Calculated properties

tetragonal NpIr<sub>2</sub>Si<sub>2</sub> (space group P4/nmm) / r2SCAN / largest spin moment within a sphere 3.58 μB
tetragonal Sr<sub>2</sub>MgRhO<sub>6</sub> (space group I4/m) / r2SCAN / largest spin moment within a sphere 1.21 μB / best other order less best altermagnet -2.2 meV per magnetic atom